DFT results

Calculations on Co on Zn's site in Zn2SiO4 (space group I-42d) with hybrid DFT (HSE06) yield a transition level ε(+1/0) measured from the VBM of 1.26 eV and a donor ionization energy (+1/0) of 3.47 eV.